PBEsol predicts that Sc4PtIr3 in I4/mmm, No. 139 has a unit cell volume (Z = 2) of 263.8 Å³ and a volume per atom of 16.49 Å³.
vdW-DF3-opt2 gives Pb4Zn2Se5Te in P-3m1 a unit cell volume of 315.3 Å³ and a number of formula units Z of 1.
LDA gives LiB in P6_3/mmc, No. 194 a unit cell volume (Z = 2) of 41.18 Å³.
PBEsol predicts that Cs2SnGeBr3Cl3 in Pmmm, No. 47 has a unit cell volume (10 atoms) of 331.4 Å³.
GFN1-xTB (tight binding) predicts that 4H-Ge has a unit cell volume (8 atoms) of 194.8 Å³.
r2SCAN+rVV10 gives Dy4AsTe3 in Cmmm, No. 65 a unit cell volume (Z = 2) of 440.2 Å³.
MACE-MPA-0+D3(BJ) (machine-learned potential) predicts that C16H10ZnN4O2 in P-1 (remark: doubtful: it relaxed to a cell whose proportions differ from the given one's by over 8%) has a unit cell volume (33 atoms) of 339.9 Å³.
PBEsol predicts that CaNb2Ir2 in I4/mmm, No. 139 has a unit cell volume (10 atoms) of 202.1 Å³ and a volume per atom of 20.21 Å³.
PBEsol predicts that MoMn4 in I4/m, No. 87 has a unit cell volume of 116.4 Å³ and a number of formula units Z of 2.
r2SCAN predicts that Mg2Zr in I4/mmm, No. 139 has a unit cell volume of 133.6 Å³ and a number of formula units Z of 2.
r2SCAN gives LaAlO3 in C2/c, No. 15 a unit cell volume of 577.2 Å³ and a number of atoms in the cell of 40.
r2SCAN gives YAlSi in P6_3/mmc, No. 194 a unit cell volume of 120.9 Å³ and a number of atoms in the cell of 6.
r2SCAN predicts that NiO2 in Pnnm, No. 58 has a unit cell volume of 51.12 Å³ and a number of atoms in the cell of 6.
r2SCAN+rVV10 gives CuPtAsS2 in Cmc2_1, No. 36 a unit cell volume (Z = 4) of 346.2 Å³ and a volume per atom of 17.31 Å³.
r2SCAN+rVV10 predicts that ZrGe16Si15S48 in P1, No. 1 has a unit cell volume (Z = 1) of 1880 Å³.
r2SCAN gives SmCo9Si4 in I4/mcm, No. 140 a unit cell volume of 680.4 Å³ and a number of formula units Z of 4.
r2SCAN gives KCuZrS3 in Cmcm, No. 63 a unit cell volume of 519.1 Å³ and a number of atoms in the cell of 24.
vdW-DF-C09 predicts that TiIrRuCu in Pmmm, No. 47 has a unit cell volume (4 atoms) of 53.61 Å³.
r2SCAN+rVV10 gives SrRuSi2 in P2_1/m, No. 11 a unit cell volume of 152.9 Å³ and a number of atoms in the cell of 8.
vdW-DF-cx predicts that Mn2ZnAs2 in P-3m1, No. 164 has a unit cell volume (Z = 1) of 85.65 Å³.
PBE gives CuGaSSe in Cc, No. 9 a unit cell volume (Z = 4) of 333.2 Å³ and a volume per atom of 20.83 Å³.
r2SCAN gives MAX-phase Nb2GeC a unit cell volume of 114.9 Å³ and a number of formula units Z of 2.
r2SCAN predicts that CdZnTe2 in P-4m2, No. 115 has a unit cell volume of 127.3 Å³ and a number of atoms in the cell of 4.
r2SCAN predicts that Rb2Co2NpS4 in C2/m has a unit cell volume (Z = 2) of 429.7 Å³.
HSE06 predicts that NbCr3C4 in Fmm2, No. 42 has a unit cell volume of 283.1 Å³, a number of formula units Z of 4 and a volume per atom of 8.848 Å³.
r2SCAN predicts that CuAuCdSiTe4 in I-4 has a unit cell volume of 469.7 Å³, a number of atoms in the cell of 16 and a volume per atom of 29.36 Å³.
PBE gives InGa2As3 in Imm2, No. 44 a unit cell volume of 306.7 Å³, a number of atoms in the cell of 12 and a volume per atom of 25.56 Å³.
PET-MAD-S 1.6+D3(BJ) (machine-learned potential) predicts that In4GeSb2Te in I-42m has a unit cell volume of 531.3 Å³ and a number of atoms in the cell of 16.
r2SCAN predicts that CoTeSe in Pbca has a unit cell volume (Z = 8) of 471.8 Å³.
r2SCAN predicts that GdIn3 in Pm-3m, No. 221 has a unit cell volume (4 atoms) of 99.36 Å³.
r2SCAN predicts that SrC2 in P42/mmc has a unit cell volume (6 atoms) of 119.3 Å³ and a volume per atom of 19.89 Å³.
PBEsol gives GdN in Fm-3m a unit cell volume of 119.4 Å³ and a number of formula units Z of 4.